Computed values

PtSCl2 (P-1), -1.2% biaxial strain in the (100) plane; HSE06 hybrid DFT; computed E_g^dir: 2.916 eV